Computed values

| formula | symmetry | experiment | functional | result |
|---|---|---|---|---|
| columbite-type O₆V₂Zn | - | - | r²SCAN, quasi-harmonic to first order | r²SCAN orientation-averaged coefficient of linear thermal expansion at 300 K 9.7 ppm/K; linear thermal expansivity α averaged from 300 K to 1000 K using the r2SCAN meta-GGA 10.9 ppm/K; r2SCAN-calculated mean Grüneisen constant at 300 K 1.47; (∂P/∂T)_V at 300 K (r2SCAN) 4.41 MPa/K |
| ScCoB2 | Pnma | - | r²SCAN, quasi-harmonic to first order | r²SCAN orientation-averaged coefficient of linear thermal expansion at 300 K 7.1 ppm/K; linear thermal expansivity α averaged from 300 K to 1000 K using the r2SCAN meta-GGA 8.8 ppm/K; r2SCAN-calculated mean Grüneisen constant at 300 K 1.43; (∂P/∂T)_V at 300 K (r2SCAN) 4.17 MPa/K |
| lanthanum boride LaB₆ | No. 221 | linear thermal expansion coefficient = 6.4 10⁻⁶/K (cubic, ceramic) | r²SCAN, quasi-harmonic to first order | r²SCAN orientation-averaged coefficient of linear thermal expansion at 300 K 5.2 ppm/K; linear thermal expansivity α averaged from 300 K to 1000 K using the r2SCAN meta-GGA 7.3 ppm/K; r2SCAN-calculated mean Grüneisen constant at 300 K 1.24 |
| antifluorite CMg₂ | - | - | r²SCAN, quasi-harmonic to first order | r²SCAN orientation-averaged coefficient of linear thermal expansion at 300 K 13.9 ppm/K; linear thermal expansivity α averaged from 300 K to 1000 K using the r2SCAN meta-GGA 16.0 ppm/K; r2SCAN-calculated mean Grüneisen constant at 300 K 1.62 |
| CNTh₂ | No. 166 | - | r²SCAN, quasi-harmonic to first order | r²SCAN orientation-averaged coefficient of linear thermal expansion at 300 K 6.3 ppm/K; linear thermal expansivity α averaged from 300 K to 1000 K using the r2SCAN meta-GGA 6.8 ppm/K; r2SCAN-calculated mean Grüneisen constant at 300 K 1.55; (∂P/∂T)_V at 300 K (r2SCAN) 3.20 MPa/K |
| yttrium sulfide Y₂S₃ | No. 167 | - | r²SCAN, quasi-harmonic to first order | r²SCAN orientation-averaged coefficient of linear thermal expansion at 300 K 6.5 ppm/K; linear thermal expansivity α averaged from 300 K to 1000 K using the r2SCAN meta-GGA 7.0 ppm/K; r2SCAN-calculated mean Grüneisen constant at 300 K 0.96 |
| potassium beryllium antimonide K₄BeSb₂ | No. 166 | - | r²SCAN+rVV10, quasi-harmonic to first order | r²SCAN orientation-averaged coefficient of linear thermal expansion at 300 K 24.1 ppm/K; r2SCAN-calculated mean Grüneisen constant at 300 K 1.07 |
| GdO₈P₂Y | No. 119 | - | r²SCAN, quasi-harmonic to first order | r²SCAN orientation-averaged coefficient of linear thermal expansion at 300 K 4.1 ppm/K; linear thermal expansivity α averaged from 300 K to 1000 K using the r2SCAN meta-GGA 5.2 ppm/K; r2SCAN-calculated mean Grüneisen constant at 300 K 0.75; (∂P/∂T)_V at 300 K (r2SCAN) 1.70 MPa/K |